DFT results

With r2SCAN+U+rVV10, we obtain for I<sub>6</sub>Sn<sub>2</sub>V in No. 12 a conduction-band mass along the layers of 0.88 m₀, a m<sub>e</sub>* (DOS) of 1.1 m₀, a N<sub>C</sub> (300 K) of 2.7e+19 per cm³, an energy distance to the next-lowest conduction band with the same spin orientation of 0.08 eV, an absolute energy difference between the majority- and minority-spin conduction band edges of 0.02 eV and a hole effective mass of 0.94 m₀.

Calculations on La<sub>2</sub>S<sub>6</sub>Tl<sub>3</sub>U in No. 12 with r2SCAN+rVV10 yield a m<sub>e</sub>* (DOS) of 2.3 m₀, a N<sub>C</sub> (300 K) of 8.7e+19 per cm³, an energy distance to the next-lowest conduction band with the same spin orientation of 0.02 eV, a hole effective mass of 10 m₀, an effective hole mass for density of states calculations of 9.5 m₀ and an effective density of states in the valence band at 300 K of 7.3e+20 per cm³.